crystal  space group  case  functional  remark  result
HfNb3Cr8  P3m1  -  r2SCAN  -  bulk resistivity times mean free path along the axis where the product is largest 32.4 ×10⁻¹⁶ Ω m²; degree of transport spin polarisation -8 %
rhombohedral ErOF  -  calculated at 300 K  r2SCAN  -  phonon frequency below which 50% of the heat is carried for a grain size of 100 nm 94 1/cm; phonon frequency below which 90% of the heat is carried for a grain size of 100 nm 244 1/cm
Ga6RuY2  P-3m1, #164  -  r2SCAN  -  interband contribution to ε2 at 0.5 eV 64; interband contribution to ε2 at 0.75 eV 69; interband contribution to ε2 at 1 eV 42; interband contribution to ε2 at 1.25 eV 31; interband contribution to ε2 at 1.5 eV 29; interband contribution to ε2 at 2 eV 23
Na2CeCl5  Cmcm  -  r2SCAN+U  -  ΔE_hull 68 meV per atom; volumetric mass density 2.37 g/cc
Ru5TiSi4  P4/mmm, #123  Zn on the Si site (Zn_Si) (site 2 of 2), 1 in every 16 substituted  r2SCAN  doubtful  substitutional energy 0.42 eV
bilayer with MoxW1−xS2 (x = 0.25) on top of MoSi2N4  -  -  r2SCAN+rVV10  -  binding energy between the layers 20.32 meV/Å²; interlayer distance d 3.326 angstrom; interface dipole (ID) 0.114 eV
Sr0.5Ca0.5ZrO3/La0.5Y0.5InO3 on LaScO3(001)  -  -  a dielectric-dependent hybrid with spin–orbit coupling  -  valence-band offset (Sr0.5Ca0.5ZrO3 minus La0.5Y0.5InO3) -0.668 eV; calculated Eg(Sr0.5Ca0.5ZrO3) 6.005 eV; calculated Eg(La0.5Y0.5InO3) 4.787 eV
Ir2RhY3  Cmmm, #65  -  r2SCAN  -  net magnetization 0.00 μB/atom
In2Co4SrGe4  I-42m, #121  -  r2SCAN  -  mh (∥ ab) 1.5 m_0; effective mass of holes in the c direction 0.61 m_0
IrPSe  Pbca, #61  -  r2SCAN  -  formation enthalpy -0.74 eV per atom
In3Sc9O2  P-3m1, #164  S on the O site (S_O), 1 in every 4 substituted  SG4  -  density of states within about 0.4 eV of the Fermi energy 0.900 states/eV per atom
ordered CuGaTe1.5Se0.5  C2, #5  -  r2SCAN+rVV10  -  ΔE_hull 12 meV per atom; cohesive energy 3.44 eV per atom; volumetric mass density 5.93 g/cc; energy of formation including the spin-orbit interaction -0.362 eV per atom
Ca3Ti2O7(100) [Cmc21] covered by ScPt(110) [Pm-3m]  -  -  r2SCAN+rVV10  this method failed a lab check: work of separation  ideal work of separation 2.24 J m⁻²
Ti5SiB2  I4/mcm, #140  -  r2SCAN  -  reflectivity (450 nm) 46 %; reflectivity (550 nm) 50 %; reflectivity (633 nm) 52 %; reflectivity (650 nm) 52 %
Co3Se4  C2/m  j: 0.78, double counting: fixed, bands: r2scan, kelvin: 600  r2SCAN+DMFT at 600 K with J = 0.78 eV and a fixed double counting  -  magnetic-ion contribution to the states at the poorer edge of the DMFT gap (0 if there is no gap or a wide band sets it) 0.00 %
Er3Pt  Pnma  -  r2SCAN, with independent particles  -  k (film, λ = 365 nm) 2.09; film RI at 365 nm 1.74
Os4PrB4  P42/n, #86  -  r2SCAN  -  unscreened plasma energy of the conduction electrons 2.04 eV; lowest-energy plasmon 19.58 eV; total solar absorptance of an opaque surface 51 %; fraction of daylight transmitted by a 10-nm-thick film 21 %; spectral width of the hyperbolic regime 0.00 eV; average interband ε₂ between 800 and 2500 nm 18
SrMg2Ga2  I4/mmm  -  r2SCAN  -  single-crystal elastic constant C11 82.9 GPa; single-crystal elastic constant C12 17.9 GPa; single-crystal elastic constant C13 30.6 GPa; single-crystal elastic constant C33 79.0 GPa; single-crystal elastic constant C44 35.9 GPa; single-crystal elastic constant C66 32.0 GPa
C8H10K2N2Zn  C2/c, #15  -  HSE06  -  calculated band gap 6.09 eV
SrY2O4  Fd-3m  Zr on Y's site  r2SCAN with HSE06 band edges  further charges may be stable  ε(+/0) − Ev 4.73 eV; Ec − ε(+/0) 0.54 eV
La5Ge2Sb2  Cmce, #64  -  r2SCAN+rVV10  -  single-crystal elastic constant C44 24.4 GPa; single-crystal elastic constant C55 31.3 GPa; single-crystal elastic constant C66 5.0 GPa
body-centered tetragonal NbO2  I41/a, #88  (001)-plane biaxial strain: -0.5%  r2SCAN  -  energy relative to the unstrained structure 0.643 meV per atom; half-trace of the in-plane stress tensor (compression negative) -1.765 GPa
HfCu4Te4  I-42m, #121  calculated at 600 K  r2SCAN+rVV10  -  lattice thermal conductivity 1.7 W/(m K); isotopically pure lattice thermal conductivity 1.7 W/(m K); κ_lat (grain size 100 nm) 1.2 W/(m K); lattice contribution to the thermal diffusivity 0.99 mm²/s; isochoric heat capacity per unit volume 1.70 MJ/(m³ K); anharmonic phonon linewidth as a percentage of phonon frequency (weighted by heat capacity) 7.8
GaMgF5  Immm, #71  -  r2SCAN  -  absolute value of the nuclear quadrupole coupling constant of gallium 4.84 MHz; frequency of the uppermost Ga NQR line 2.42 MHz